Computed values

Ba4Sr5Ir (I4/mmm) was studied in DFT-r2SCAN, where its computed E_gap equals 0.00 eV. LiPaSnS4 (Imma) was studied in r2SCAN+rVV10, where its Pa 6d orbital occupancy per atom equals 2.7, its Pa 5f orbital occupancy per atom equals 1.6, its band center ε_5f − E_VBM of occupied Pa states equals -2.12 eV, its Sn 5s orbital occupancy per atom equals 1.9, its band center ε_5s − E_VBM of occupied Sn states equals -4.88 eV and its Sn 5p orbital occupancy per atom equals 1.6. Within DFT-r2SCAN, the neutral point defect Zn_{Pd} (next to 4 Cu, 6 Pd and 4 Zn) in Pd3CuZn2 (P4/mmm) (24-atom host supercell) is found to have an electronic density of states near the Fermi level (within about 0.4 eV) of 0.317 states/eV per atom. SrVP (P4/nmm) was studied in r2SCAN+rVV10, where its volume per atom equals 23.7 Å3/atom. AgCuAl6 (Fm-3m) was studied in DFT-PBEsol, where its lowest zone-center optical phonon frequency (negative if imaginary) equals 68.48 cm⁻¹, its electron-phonon coupling parameter equals 0.556 and its electron mean free path λ (300 K) equals 10.27 nm. Within DFT-HSE06, the point defect Zr_{W} in amorphous O75W25 (site average) (remark: this method failed its lab check; a learned potential made the glass; the carrier often lies away from the defect) is found to have a transition level ε(2-/3-) measured from the VBM of 3.45 eV and a transition level ε(2-/3-) measured down from the CBM of 0.32 eV. Within SevenNet-0 (machine-learned potential), ErIrSi3 (I4mm) is found to have a lowest zone-center optical phonon frequency (negative if imaginary) of 71.44 cm⁻¹. Within r2SCAN+U, Ca2CoNbO6 (P21/c) is found to have an energy above the ground-state hull of 20 meV/atom and a density of 4.94 g cm⁻³. Within DFT-r2SCAN, Eu(HF)(BF4)2F (P21/m) is found to have a heat of formation of -3.14 eV atom⁻¹. Within DFT-r2SCAN, RuSi (C2/m) is found to have a reflection dip wavelength λ_dip of 620 nm and a dip reflectivity R_dip of 41 %. CoTi5Se10 (P-1) was studied in DFT-HSE06, where its computed E_gap equals 0.06 eV. Within r2SCAN+rVV10, C15H13BrN2O (P21) is found to have an electron m* at 20° relative to the a–b plane normal of 4.2 m0, an effective electron mass in the b direction of 7.5 m0 and an electron effective mass in a direction tilted 20 degrees from the a axis of 41 m0.